DFT results

We ran r2SCAN meta-GGA on Sr2Ca2In2N (I41/amd) and found that its ω$_{p}$ is 2.3 eV, its rms Fermi velocity is 0.45 ×10⁶ m/s, its total density of states at E$_{F}$ (spin up + spin down) is 0.28 per eV per atom, its λ$_{e}$-ph is 0.24, its λ$_{tr}$ is 0.26 and its energy below which phonons contribute 50% of the transport coupling constant λ$_{tr}$ is 9.1 meV.
We ran r2SCAN meta-GGA on La2CuSb4 (P-4m2) and found that its ω$_{p}$ is 4.6 eV, its rms Fermi velocity is 0.80 ×10⁶ m/s, its total density of states at E$_{F}$ (spin up + spin down) is 0.36 per eV per atom, its λ$_{e}$-ph is 0.39, its λ$_{tr}$ is 0.61 and its energy below which phonons contribute 50% of the transport coupling constant λ$_{tr}$ is 9.4 meV.
When LaCuSb2 (P4/nmm) is calculated with PBEsol+SOC, the ħω_p,a is 5.4 eV and the c-axis plasma frequency is 1.8 eV.
We ran PBEsol+SOC on IrCa$_{6}$Sr$_{2}$ (Fm$\bar{3}$m) and found that its ω$_{p}$ is 2.3 eV, its rms Fermi velocity is 0.30 ×10⁶ m/s, its ω$_{log}$ is 9.6 meV, its α²F(ω)/ω-weighted RMS phonon energy is 13 meV, its Eliashberg function moment 2∫ω α²F(ω) dω is 28 meV² and its λ-weighted median phonon energy is 8.5 meV.
We ran r2SCAN meta-GGA on Ti$_{4}$C$_{3}$O (R$\bar{3}$m) and found that its ω$_{p}$ is 3.8 eV, its rms Fermi velocity is 0.39 ×10⁶ m/s, its ω$_{log}$ is 36 meV, its α²F(ω)/ω-weighted RMS phonon energy is 45 meV, its Eliashberg function moment 2∫ω α²F(ω) dω is 1200 meV² and its λ-weighted median phonon energy is 34 meV.
When rock salt YSb is calculated with PBEsol+SOC, the ω$_{p}$ is 2.7 eV, the rms Fermi velocity is 0.72 ×10⁶ m/s, the ω$_{log}$ is 15 meV, the α²F(ω)/ω-weighted RMS phonon energy is 18 meV, the Eliashberg function moment 2∫ω α²F(ω) dω is 35 meV² and the λ-weighted median phonon energy is 20 meV.
When Ni$_{3}$Zr$_{2}$P$_{3}$ (Pnma) is calculated with DFT (PBEsol), the ħω_p,a is 2.0 eV, the ħω_p,b is 2.6 eV and the c-axis plasma frequency is 2.2 eV.
When AlNi$_{6}$Nb (P4/mmm) is calculated with r2SCAN meta-GGA, the ħω_p,a is 2.3 eV and the c-axis plasma frequency is 2.0 eV.
We ran r2SCAN meta-GGA on Ti3Mn2Pt (P4/mmm) and found that its ω$_{p}$ is 3.3 eV, its rms Fermi velocity is 0.54 ×10⁶ m/s, its ω$_{log}$ is 18 meV, its α²F(ω)/ω-weighted RMS phonon energy is 24 meV, its Eliashberg function moment 2∫ω α²F(ω) dω is 61 meV² and its λ-weighted median phonon energy is 21 meV.
When Rh$_{3}$La (R$\bar{3}$m) is calculated with r2SCAN meta-GGA, the ω$_{p}$ is 3.7 eV, the rms Fermi velocity is 0.31 ×10⁶ m/s, the ω$_{log}$ is 7.2 meV, the α²F(ω)/ω-weighted RMS phonon energy is 12 meV, the Eliashberg function moment 2∫ω α²F(ω) dω is 160 meV² and the λ-weighted median phonon energy is 6.7 meV.
We ran PBEsol+SOC on Sn$_{2}$IrCa (Cmcm) and found that its ω$_{p}$ is 3.6 eV, its rms Fermi velocity is 0.52 ×10⁶ m/s, its total density of states at E$_{F}$ (spin up + spin down) is 0.40 per eV per atom, its λ$_{e}$-ph is 0.32, its λ$_{tr}$ is 0.32 and its energy below which phonons contribute 50% of the transport coupling constant λ$_{tr}$ is 14 meV.
When Ga$_{3}$Pd$_{2}$ (P$\bar{3}$m1) is calculated with r2SCAN meta-GGA, the ħω_p,a is 5.9 eV and the c-axis plasma frequency is 4.5 eV.
We ran r2SCAN meta-GGA on TmAu3Al7 (R-3c) and found that its ħω_p,a is 4.1 eV and its c-axis plasma frequency is 2.4 eV.
We ran r2SCAN meta-GGA on Sn$_{3}$AuBa (I4mm) and found that its ω$_{p}$ is 4.5 eV, its rms Fermi velocity is 0.98 ×10⁶ m/s, its total density of states at E$_{F}$ (spin up + spin down) is 0.23 per eV per atom, its λ$_{e}$-ph is 0.31, its λ$_{tr}$ is 0.33 and its energy below which phonons contribute 50% of the transport coupling constant λ$_{tr}$ is 8.4 meV.
We ran r2SCAN meta-GGA on Ti$_{3}$CSe (Cmcm) and found that its ω$_{p}$ is 2.5 eV, its rms Fermi velocity is 0.28 ×10⁶ m/s, its total density of states at E$_{F}$ (spin up + spin down) is 0.40 per eV per atom, its λ$_{e}$-ph is 0.36, its λ$_{tr}$ is 0.36 and its energy below which phonons contribute 50% of the transport coupling constant λ$_{tr}$ is 28 meV.
We ran r2SCAN meta-GGA on PbPdLa (P$\bar{6}$2m) and found that its ω$_{p}$ is 2.2 eV, its rms Fermi velocity is 0.39 ×10⁶ m/s, its total density of states at E$_{F}$ (spin up + spin down) is 0.29 per eV per atom, its λ$_{e}$-ph is 0.19, its λ$_{tr}$ is 0.21 and its energy below which phonons contribute 50% of the transport coupling constant λ$_{tr}$ is 9.0 meV.
We ran PBEsol+SOC on Nb3Au2 (I4/mmm) and found that its ω$_{p}$ is 4.3 eV, its rms Fermi velocity is 0.42 ×10⁶ m/s, its total density of states at E$_{F}$ (spin up + spin down) is 0.69 per eV per atom, its λ$_{e}$-ph is 0.48, its λ$_{tr}$ is 0.46 and its energy below which phonons contribute 50% of the transport coupling constant λ$_{tr}$ is 19 meV.
When Pt$_{5}$Pd$_{2}$Zr (I4/mmm) is calculated with PBEsol+SOC, the ω$_{p}$ is 3.1 eV, the rms Fermi velocity is 0.23 ×10⁶ m/s, the total density of states at E$_{F}$ (spin up + spin down) is 1.06 per eV per atom, the λ$_{e}$-ph is 0.30, the λ$_{tr}$ is 0.30 and the energy below which phonons contribute 50% of the transport coupling constant λ$_{tr}$ is 14 meV.
When Ba$_{3}$Ge$_{2}$N$_{2}$ (P2$_{1}$/m) is calculated with r2SCAN meta-GGA, the ω$_{p}$ is 2.0 eV, the rms Fermi velocity is 0.45 ×10⁶ m/s, the ω$_{log}$ is 17 meV, the α²F(ω)/ω-weighted RMS phonon energy is 30 meV, the Eliashberg function moment 2∫ω α²F(ω) dω is 210 meV² and the λ-weighted median phonon energy is 14 meV.
We ran r2SCAN meta-GGA on SnAg$_{3}$ (Imm2) and found that its ħω_p,a is 7.3 eV, its ħω_p,b is 7.0 eV and its c-axis plasma frequency is 7.4 eV.
We ran PBEsol+SOC on In$_{2}$PtCa (Cmcm) and found that its ω$_{p}$ is 4.5 eV, its rms Fermi velocity is 0.64 ×10⁶ m/s, its total density of states at E$_{F}$ (spin up + spin down) is 0.42 per eV per atom, its λ$_{e}$-ph is 0.29, its λ$_{tr}$ is 0.29 and its energy below which phonons contribute 50% of the transport coupling constant λ$_{tr}$ is 12 meV.
When L12 ZnPt$_{3}$ is calculated with r2SCAN meta-GGA, the ω$_{p}$ is 6.6 eV, the rms Fermi velocity is 0.51 ×10⁶ m/s, the total density of states at E$_{F}$ (spin up + spin down) is 0.94 per eV per atom, the λ$_{e}$-ph is 0.55, the λ$_{tr}$ is 0.58 and the energy below which phonons contribute 50% of the transport coupling constant λ$_{tr}$ is 11 meV.
When Sn$_{2}$Pd$_{4}$YLa (P$\bar{6}$m2) is calculated with r2SCAN meta-GGA, the ω$_{p}$ is 4.8 eV, the rms Fermi velocity is 0.61 ×10⁶ m/s, the total density of states at E$_{F}$ (spin up + spin down) is 0.50 per eV per atom, the λ$_{e}$-ph is 0.44, the λ$_{tr}$ is 0.45 and the energy below which phonons contribute 50% of the transport coupling constant λ$_{tr}$ is 9.8 meV.
We ran r2SCAN meta-GGA on Sc$_{6}$SiSe$_{5}$ (C2/m) and found that its ω$_{p}$ is 3.7 eV, its rms Fermi velocity is 0.46 ×10⁶ m/s, its ω$_{log}$ is 19 meV, its α²F(ω)/ω-weighted RMS phonon energy is 22 meV, its Eliashberg function moment 2∫ω α²F(ω) dω is 150 meV² and its λ-weighted median phonon energy is 21 meV.